Computed values

crystal, symmetry, case, method, remark, theoretical band gap [eV], observed
UIrSi, Cmcm, -, DFT (r2SCAN), -, 0.00, -
ordered K0.2Na0.8Cl, No. 87, -, hybrid DFT (HSE06), -, 6.51, -
LuCsSiS4, No. 14, -, HSEsol, -, 3.92, -
GaCsSe2, No. 15, -, hybrid DFT (HSE06), -, 3.51, -
ZrHg2F6, No. 146, -, DFT (r2SCAN), -, 2.65, -
AgC2O2, No. 12, -, r²SCAN+rVV10, -, 1.26, -
U4NbN5, I4/m, -, DFT (r2SCAN), -, 0.00, -
AlBeLuC2, No. 156, -, hybrid DFT (HSE06), -, 1.10, -
Ru4Rb3P5, No. 229, -, r²SCAN+rVV10, -, 0.00, -
K3As, P6/mmm, -, hybrid DFT (HSE06), -, 0.15, -
blue gold (In2Au), -, (001) in-plane biaxial strain of +1.6%, PBE+D3, -, 0.00, "unstrained In2Au (Fm-3m): band gap 0 eV (a metal, no gap)"
GeSb2S2Te2, No. 160, "two-dimensional structure, 1-layer", HSEsol, "doubtful: the step to a band edge, which was taken from another method's bands, may not hold here", 0.32, -